DFT results

* orthorhombic Mg₆ZnBi in Amm2, no. 38: r²SCAN formation energy -0.01 eV/atom